Computed values

[r2SCAN] Zr4Ni in P-1: elastic constant (C44) = 30.5 GPa, elastic constant (C55) = 26.9 GPa, elastic constant (C66) = 28.8 GPa, elastic constant (C14) = 1.2 GPa, elastic constant (C15) = -0.6 GPa, elastic constant (C16) = -4.8 GPa